- LaCo2GeSi (space group I4mm): PBEsol+DMFT electronic heat capacity coefficient γ 10.850 mJ/(mol K²)